DFT results

Task: estimate the MACE-MPA-0 (machine-learned potential) result for OsO2 (P42/mnm).
Answer: unit-cell volume 65.22 Å³ and number of atoms in the cell 6

Task: estimate the r2SCAN result for wurtzite CdTe (P63mc).
Answer: unit-cell volume 141.1 Å³ and number of formula units Z 2

Task: estimate the r2SCAN result for TiGeO$_4$ (P2$_1$/c).
Answer: unit-cell volume (Z = 2) 118.3 Å³ and volume per atom 9.860 Å³

Q: What does r2SCAN give for rhombohedral cesium germanium trichloride (R3m)?
A: The unit-cell volume (hexagonal axes, 15 atoms) is 481.3 Å³.

Task: estimate the PBEsol result for ZnAg$_2$GeTe$_4$ (I$\bar{4}$2m).
Answer: unit-cell volume (16 atoms) 475.6 Å³

Task: estimate the LDA result for GaYSe$_3$ (P3m1).
Answer: unit-cell volume (Z = 1) 125.6 Å³

Task: estimate the r2SCAN result for GaAlPSb (Cm).
Answer: unit-cell volume (16 atoms) 391.3 Å³

Q: What does r2SCAN give for Ba2AlNbO6 (Fm-3m)?
A: The unit-cell volume is 507.4 Å³, the number of atoms in the cell is 40 and the volume per atom is 12.68 Å³.

Task: estimate the PBE result for MoTaN (P4/nmm).
Answer: unit-cell volume 74.92 Å³, number of atoms in the cell 6 and volume per atom 12.49 Å³

Task: estimate the BEEF-vdW result for SnHgSr (P6$_3$mc).
Answer: unit-cell volume 186.3 Å³ and number of formula units Z 2

Task: estimate the r2SCAN result for Rh$_2$FeS$_4$ (P$\bar{1}$).
Answer: unit-cell volume (Z = 1) 116.8 Å³

Task: estimate the PBEsol result for MnTaB$_4$ (R3m).
Answer: unit-cell volume (hexagonal axes, Z = 3) 156.0 Å³